Au3AgMg4Sb4 in P-43m; DFT-PBEsol; mean atomic volume: 22.4 Å³/atom
MoS2 with a WS2 content of 20% and niobium doping of 10^20.26 cm⁻³, for a growth temperature of 1100 °C and an anion share of 0.9; VASP (PBEsol with hybrid band edges); log10 of the hole concentration in cm⁻³: 19.33; EA − EV: 0.179 eV; log₁₀ of the solubility C_sol in cm⁻³: 20.56; supersaturation expressed as a chemical potential difference: -0.372 eV